Computed values

B1 Hf3 In1 (No. 221); optPBE-vdW; cell volume (5 atoms) 97.92 Å³
beta-diindium triselenide (No. 166); PBE+D3(BJ); cell volume (hexagonal axes, 15 atoms) 371.5 Å³
Ca1 H6 Mg1 Ru1 (No. 216); DFT (r2SCAN); cell volume (36 atoms) 329.4 Å³
Ca5 Ge2 N6 (No. 12); DFT (r2SCAN); cell volume 776.4 Å³; number of atoms in the cell 52